DFT results

Task: estimate the r²SCAN result for Eu2O2Br in C2/m.
Answer: volume 20.8 Å³ per atom

Task: estimate the r2SCAN+rVV10 result for C5H5ClCuN3O2 in P21/c, no. 14.
Answer: electrons per atom (filled shells, N 2p) 3.0, band centre from the valence band top (filled shells, N 2p) -7.29 eV, electrons per atom (filled shells, H 1s) 0.5, band centre from the valence band top (filled shells, H 1s) -7.96 eV, electrons per atom (filled shells, Cl 3p) 5.6 and band centre from the valence band top (filled shells, Cl 3p) -4.22 eV

Q: What does r2SCAN+rVV10 give for InV3Sb5 in P6/mmm, no. 191?
A: The band centre from the Fermi level (filled shells, Sb 5s) is -9.52 eV, the electrons per atom (filled shells, Sb 5p) is 3.4 and the band centre from the Fermi level (filled shells, Sb 5p) is -3.29 eV.

Task: estimate the HSE06 result for YbTaO4 in P2/c.
Answer: theoretical band gap 4.61 eV